At the LDA level, monoclinic InGa<sub>2</sub>BAs<sub>3</sub>P (space group Cm, No. 8) shows a unit cell volume (Z = 2) of 326.4 Å³.

According to PET-OMat-S (machine-learned potential), Rb2CaSn2Se4 (space group C2/m) has a unit cell volume of 600.6 Å³ and a number of atoms in the cell of 18.

According to r2SCAN+D3(BJ), Te (space group P212121) has a unit cell volume (16 atoms) of 544.1 Å³ and a volume per atom of 34.01 Å³.

According to PET-MAD-S 1.6+D3(BJ) (machine-learned potential), triclinic C<sub>6</sub>Al<sub>2</sub>Cl<sub>10</sub>N<sub>2</sub>Se<sub>4</sub> (space group P-1, No. 2) has a unit cell volume of 559.8 Å³ and a number of atoms in the cell of 24.

According to r²SCAN, orthorhombic Ti<sub>2</sub>CrRh<sub>5</sub> (space group Pbam, No. 55) has a unit cell volume of 224.6 Å³ and a number of atoms in the cell of 16.

At the r²SCAN level, tetragonal SrLaAlO<sub>4</sub> (lanthanum strontium aluminate) (space group I4mm, No. 107) shows a unit cell volume (14 atoms) of 177.4 Å³ and a volume per atom of 12.67 Å³.

According to r2SCAN+rVV10, hexagonal Y<sub>3</sub>NiSn<sub>5</sub> (space group P-62m, No. 189) has a unit cell volume of 216.6 Å³ and a number of formula units Z of 1.

At the PET-OMat-S (machine-learned potential) level, cubic TiNbV<sub>4</sub> (space group F-43m, No. 216) shows a unit cell volume (24 atoms) of 361.8 Å³ and a volume per atom of 15.08 Å³.

At the r2SCAN-L level, monoclinic Ag<sub>7</sub>PbP<sub>3</sub>S<sub>12</sub> (space group P2<sub>1</sub>/c, No. 14) shows a unit cell volume of 2030 Å³, a number of atoms in the cell of 92 and a volume per atom of 22.07 Å³.

According to PBE, orthorhombic ordered W<sub>0.2</sub>Mo<sub>0.8</sub> (space group Fmmm, No. 69) has a unit cell volume (20 atoms) of 317.7 Å³.

At the MACE-MPA-0 (machine-learned potential) level, hexagonal Ba<sub>2</sub>Sn<sub>2</sub>Se<sub>3</sub>Te<sub>3</sub> (space group P-6m2, No. 187) shows a unit cell volume (10 atoms) of 334.5 Å³ and a volume per atom of 33.45 Å³.

According to r2SCAN+rVV10, rhombohedral CdAlSbSe (space group R3m, No. 160) has a unit cell volume (hexagonal axes) of 343.6 Å³, a number of atoms in the cell of 12 and a volume per atom of 28.63 Å³.